| crystal | symmetry | system | functional | result |
|---|---|---|---|---|
| V5Cr5Ge6 | Cm, monoclinic | - | DFT-r2SCAN | E_hull 6 meV atom⁻¹; E_coh 4.22 eV atom⁻¹; Fermi-level density of states 0.51 per eV per atom; unrenormalized Sommerfeld coefficient γ_0 19.4 mJ/(mol K²); D_calc 6.95 g cm⁻³ |
| PtAg4Au7 | P-1, triclinic | - | DFT-r2SCAN | E_hull 12 meV atom⁻¹; E_coh 3.48 eV atom⁻¹; Fermi-level density of states 0.24 per eV per atom; unrenormalized Sommerfeld coefficient γ_0 6.8 mJ/(mol K²); D_calc 16.15 g cm⁻³; formation enthalpy with spin-orbit coupling -0.051 eV atom⁻¹ |
| Ba2Cu2ZrSe5 | C2/m, monoclinic | - | r²SCAN+rVV10 | phonon entropy at 50 K 60 J/(mol K); phonon entropy at 100 K 164 J/(mol K); phonon entropy at 200 K 312 J/(mol K); phonon entropy at 298 K 406 J/(mol K); phonon entropy at 600 K 577 J/(mol K); phonon entropy at 1000 K 704 J/(mol K) |
| AlB2-type ScB2 | P6/mmm | - | DFT-r2SCAN | phonon entropy at 50 K 0.3 J/(mol K); phonon entropy at 100 K 3.3 J/(mol K); phonon entropy at 200 K 17.1 J/(mol K); phonon entropy at 298 K 33.3 J/(mol K); phonon entropy at 600 K 74.1 J/(mol K); phonon entropy at 1000 K 109.2 J/(mol K) |
| LiAgCu4Ga2S8 | Amm2, orthorhombic | - | PBEsol+DMFT | Sommerfeld constant 24.29 mJ/(mol K²) |
| Sc3O2F5 | Pnma, orthorhombic | - | DFT-r2SCAN | heat capacity at 50 K and constant volume 17 J/(mol K); heat capacity at 100 K and constant volume 72 J/(mol K); heat capacity at 200 K and constant volume 158 J/(mol K); heat capacity at 298 K and constant volume 198 J/(mol K); heat capacity at 600 K and constant volume 235 J/(mol K); heat capacity at 1000 K and constant volume 244 J/(mol K) |
| gallium vanadate (GaVO4) | Cmcm, orthorhombic | - | DFT-PBEsol | lowest optical phonon frequency at Γ (imaginary shown as negative) 148.1 1/cm; directionally averaged linear coefficient of thermal expansion (CTE) at 300 K 6.370 ×10⁻⁶ K⁻¹; average Grüneisen parameter at 300 K 0.720; isobaric heat capacity at 300 K 109.14 J/(mol K); S_298.15 102.84 J/(mol K); ⟨ε_∞⟩ 4.442 |
| paramontroseite vanadium dioxide (VO2) | Pnma, orthorhombic | +2% uniaxial deformation along [001] | PBEsol+DMFT | Sommerfeld constant 28.620 mJ/(mol K²) |